Compound; Symmetry; System; Method; Remark; Result
Sr2SnVO6 (strontium tin vanadium oxide); P2_1/c, no. 14; -; r²SCAN+U; -; mean local plus induced spin moment per V atom 1 Bohr magnetons
protoamphibole Mg7Si8O22F2; -; -; r2SCAN; -; ΔEf -3.1 eV per atom
Se72Sb19As9 glass; -; -; r²SCAN+rVV10; "a learned potential made the glass; this method failed its lab check; its conductivities tend to be low"; AF thermal conductivity at 600 K 0.149 W/(m·K)
La2Au2Ge3 (lanthanum gold germanide); Cmcm, no. 63; -; r2SCAN; -; "average Bader charge of La 1.51 e; average Bader charge of Au -0.72 e; average Bader charge of Ge -0.53 e"
In3Ga4P6As; Cm, no. 8; -0.75% biaxial strain in the (100) plane; r2SCAN; -; "length of lattice vector a 17.60 angstrom; unit-cell parameter b 3.975 angstrom; lattice parameter c 9.759 angstrom; calculated density 4.638 g cm⁻³; mean nearest-neighbor separation 2.399 angstrom; shortest center-to-vertex distance in the P coordination polyhedron 2.339 angstrom"
wurtzite aluminium nitride; P6_3mc, no. 186; Mg_Al-V_Al complex; r2SCAN; "Mg_Al–v_Al(-4) may not be converged; Mg_Al–v_Al can rearrange into a lower defect"; (3-/4-) defect level above the top of the valence band 2.88 eV
RbDyS2 (rubidium dysprosium sulfide); R-3m, no. 166; point defect V_Dy; r²SCAN+rVV10 with HSE06 band edges; further charges may be stable; "ZPL of the conduction-band-to-defect transition (initial charge state -2) 1.60 eV; lattice relaxation energy for electron capture by the -2 charge state 0.55 eV; ⟨ħω⟩ (e⁻ capture, initial q = -2) 22 meV; lower limit of the Huang-Rhys parameter for electron capture at q = -2 25.5; classical barrier for nonradiative electron capture in the -2 charge state 0.49 eV; free-to-bound emission peak (radiative electron capture, initial q = -2) 1.04 eV"
C18H20CuN2O4; P-1, no. 2; -; r²SCAN+rVV10; -; "local magnetic moment on N 0.05 Bohr magnetons; local magnetic moment on Cu 0.64 Bohr magnetons"
C10H18; P2_1/c, no. 14; -; r²SCAN+rVV10 shifted to the HSE06 gap; -; "static index of refraction (electronic only) 1.62; electronic dielectric constant 2.61; n at 589 nm 1.64; birefringence in the long-wavelength limit 0.087; optical anisotropy Δn (589 nm) 0.100; V-number 45"
chalcopyrite copper gallium selenide; -; vacancy-mediated Cu self-diffusion, ion charge: 1, path: the easiest; r²SCAN on a learned potential's paths; -; migration barrier 0.99 eV
Li4CuNCl2; Immm, no. 71; -; PET-MAD-S 1.6 (machine-learned potential); without LO-TO splitting; maximum zone-center phonon frequency (no LO-TO splitting) 781 cm-1
intermetallic CaGaSn; P6_3/mmc, no. 194; CB electrons; r²SCAN + spin-orbit coupling; The undoped crystal's own electrons and holes change the coefficient by 10 μV/K or more up to 10²¹ per cm³ at 300 K, up to 10²¹ at 600 K and up to 10²¹ at 900 K, and the second set's often at heavier doping and lower temperature too. Those values hang on the overlap, and on giving electrons and holes the same relaxation time. r2SCAN can close a real gap. HSE06 gives these bands no gap; "Seebeck coefficient α for a doping density of 1e+18/cm³ at 600 K -26 μV/K; Seebeck coefficient α for a doping density of 1e+19/cm³ at 600 K -27 μV/K; Seebeck coefficient α for a doping density of 1e+20/cm³ at 600 K -30 μV/K; Seebeck coefficient α for a doping density of 1e+21/cm³ at 600 K -39 μV/K"